DFT results

ordered Cs<sub>1.5</sub>K<sub>0.5</sub>CdSn in Pm was studied in r²SCAN, where its electron density-of-states effective mass equals 0.96 m0, its N<sub>C</sub> (300 K) equals 2.4e+19 per cm³, its ΔE to next CB equals 0.54 eV, its effective mass of holes equals 2.3 m0, its density of states effective mass of holes equals 6.0 m0 and its VB effective density of states at 300 K equals 3.7e+20 per cm³.
Within r²SCAN+rVV10, Ag<sub>6</sub>HgSiSe<sub>6</sub> in Pmn2<sub>1</sub> is found to have a total magnetic moment per atom of 0.0 μ_B/atom.
Rb<sub>2</sub>PtSe<sub>2</sub> in Immm was studied in GGA-PBEsol, where its highest Γ-point phonon frequency of the simulation cell equals 218.3 cm⁻¹.
Within HSE06+SOC, electrons in InS in P-6m2 is found to have a (PF/τ)_max (300 K) of 1.7 ×10¹⁰ W/(m K² s).